Computed values

rhombohedral Tl2PbOsO6 (space group #148) was studied in Boltzmann transport with scattering in proportion to the density of states (r2SCAN's bands fitted to HSE06's, with spin-orbit coupling), where its undoped Seebeck coefficient at 600 K (scattering rate proportional to the DOS) equals 340 μV/K, its S (n-type, 10²¹ cm⁻³, 600 K, 1/τ ∝ DOS) equals -95 μV/K and its thermoelectric power for 10²¹ holes/cm³ at 600 K assuming a relaxation time inversely proportional to the density of states equals 18 μV/K.